## LaCa3Se4 (space group Cmmm, No. 65)
r2SCAN+rVV10 results
R(450 nm): 15 %
R(550 nm): 11 %
R(633 nm): 8 %
R(650 nm): 8 %

## monolayer SnSe on Ru(0001)
r2SCAN+rVV10 results
remark: the sheet didn't stay whole
work of separation without relaxation: 2.980 J/m2
contact work function: 5.140 eV
vacuum level shift on adding the 2D layer: -0.023 eV

## Fe8Nb3Ti (space group R3m, No. 160)
r2SCAN meta-GGA results
bulk modulus B_0: 164 GPa

## YGdCs2O4 (space group P-3m1, No. 164)
r2SCAN meta-GGA results
absolute value of eQV_zz/h at the gadolinium nucleus: 611 MHz
frequency of the uppermost Gd NQR line: 306 MHz
Y-site V_zz: 10.6 ×10²¹ V/m²
Y-site field-gradient asymmetry parameter: 0.00

## ZnMg4O5 (space group C2/m, No. 12), (31-2)-oriented surface
r2SCAN meta-GGA results
E_vac − E_VBM: 5.2 eV

## wurtzite BeSe (space group P63mc, No. 186), electrons
r2SCAN + SOC results
S at carrier concentration 1e+18 cm⁻³ and T = 900 K: -756 μV K⁻¹
S at carrier concentration 1e+19 cm⁻³ and T = 900 K: -558 μV K⁻¹
S at carrier concentration 1e+20 cm⁻³ and T = 900 K: -363 μV K⁻¹
S at carrier concentration 1e+21 cm⁻³ and T = 900 K: -183 μV K⁻¹

## C10H12Cl2CuN4O2 (space group P-1, No. 2)
r2SCAN+rVV10 shifted to the HSE06 gap results
theoretical absorption onset relative to the band gap: 0.05 eV
direct-transition absorption onset at α = 10 × 10⁴ cm⁻¹: 3.22 eV
α_dir(589 nm): 0.00 per μm
ideal solar cell efficiency for a 0.5 μm thick absorber with direct absorption only: 11.4 %

## SnMgAg2Se4 (space group I-42m, No. 121)
r2SCAN+rVV10 results
average volume per atom: 27 Å^3/atom

## EuZnGe (space group P63/mmc), (0001) surface, ending in half a plane of Eu over ZnGe
r2SCAN meta-GGA results
mean in-plane tensile surface stress: -0.4 N/m

## In2Ba3P4 (space group Pnnm, No. 58)
HSE06 hybrid DFT results
theoretical minimum vertical gap between the valence and conduction bands: 1.16 eV
theoretical electronic band gap E_g with SOC included: 1.15 eV

## ZrPO4F (space group C2/c, No. 15), fluorine on the oxygen site (FO), 8f (0.16, 0.01, 0.41), growth conditions giving the lowest defect formation energy
r2SCAN with HSE06 band edges results
formation energy (charge +1, Fermi level at VBM): -2.81 eV
formation energy (charge 0, Fermi level at VBM): 2.32 eV
formation energy (charge -1, Fermi level at VBM): 6.14 eV

## Bi3SrBa4O12 (space group C2/m, No. 12)
r2SCAN meta-GGA results
unscreened Drude ħω_p: 1.83 eV
unscreened plasma energy (minimum over polarisation directions): 0.11 eV
lowest bulk plasmon energy: 1.01 eV
interband transition threshold: 1.86 eV
optical transparency window width ΔE above the plasmon: 0.86 eV
total solar absorptance of an opaque surface: 79 %